YCo2Al3 (Imma)
functional: r²SCAN
conventional cell volume (Z = 4): 381.1 Å³
volume per atom: 15.88 Å³

SrSc3Os2Ge (P4/nmm)
functional: r²SCAN
cell volume V (Z = 2): 294.0 Å³